SevenNet-0 (machine-learned potential) run on Ti-Ru-Al compound TiRu2Al (space group P4/mmm) finished: unit cell volume (4 atoms) = 56.15 Å³